Task: estimate the r2SCAN with HSE06 band edges result for a Sb$_\text{Al}$ center in aluminum nitride (AlN).
Answer: no. of unpaired electrons for defect charge +2 0.00, no. of unpaired electrons for defect charge +1 1, no. of unpaired electrons for defect charge 0 0.00, no. of unpaired electrons for defect charge -1 1 and no. of unpaired electrons for defect charge -2 0.00

Q: What does r2SCAN with HSE06 band edges give for a Ge$_\text{P}$ center in beryllium diphosphide (BeP$_2$) (space group C2/c) (site 4e at 0 0.56 0.25)?
A: The no. of unpaired electrons for defect charge 0 is 1 and the no. of unpaired electrons for defect charge -1 is 0.00.

Q: What does r2SCAN with HSE06 band edges give for a Sb$_\text{Sn}$ center in stannite-type silver zinc tin sulfide?
A: The no. of unpaired electrons for defect charge +1 is 0.00, the no. of unpaired electrons for defect charge 0 is 1 and the no. of unpaired electrons for defect charge -1 is 0.00.

Q: What does r2SCAN+rVV10 with HSE06 band edges give for a V$_\text{Sr}$ center in Sr$_6$SeS$_5$ (space group C2/m) (site 8j at 0.25 0.33 0.75)?
A: The no. of unpaired electrons for defect charge +2 is 0.00, the no. of unpaired electrons for defect charge -1 is 1 and the no. of unpaired electrons for defect charge -2 is 0.00.

Task: estimate the r2SCAN with HSE06 band edges result for interstitial Sc in CuScS2 (space group P3m1) (remark: further charges may be stable).
Answer: no. of unpaired electrons for defect charge +3 0.00, no. of unpaired electrons for defect charge +2 1 and no. of unpaired electrons for defect charge +1 0.00

Q: What does r2SCAN with HSE06 band edges give for Zr on La's site in BaLa2Sc2O7 (space group P42/mnm)?
A: The no. of unpaired electrons for defect charge +1 is 0.00, the no. of unpaired electrons for defect charge 0 is 1 and the no. of unpaired electrons for defect charge -1 is 0.00.

Task: estimate the r2SCAN+rVV10 with HSE06 band edges result for interstitial Te in Na14Mg2Te9 (space group P-3) (remark: further charges may be stable).
Answer: no. of unpaired electrons for defect charge +2 0.00, no. of unpaired electrons for defect charge 0 0.00, no. of unpaired electrons for defect charge -1 1 and no. of unpaired electrons for defect charge -2 0.00

Task: estimate the r2SCAN with HSE06 band edges result for a H$_\text{i}$ center in NaCl-type lithium hydride.
Answer: no. of unpaired electrons for defect charge +1 0.00, no. of unpaired electrons for defect charge 0 1 and no. of unpaired electrons for defect charge -1 0.00